Within r2SCAN+rVV10, the cesium mercury selenide Cs2Hg3Se4 [Ibam] is found to have a heat capacity at 50 K and constant volume of 144.0 J/(mol K), a heat capacity at 100 K and constant volume of 189.9 J/(mol K), a heat capacity at 200 K and constant volume of 214.2 J/(mol K), a heat capacity at 298 K and constant volume of 219.6 J/(mol K), a heat capacity at 600 K and constant volume of 223.2 J/(mol K) and a heat capacity at 1000 K and constant volume of 224.1 J/(mol K). Within r2SCAN, intermetallic ZrCr2 [Cmcm] is found to have an energy above the ground-state hull of 135 meV/atom, an atomisation energy per atom of 4.09 eV atom⁻¹, an electronic DOS g(EF) of 0.72 per eV per atom, a Sommerfeld parameter γ from the bare DOS at EF of 5.10 mJ/(mol K²) and a theoretical density of 6.50 g/cc. In experiments on ZrCr2 (phase not stated), the density is 6.8 g/cm³.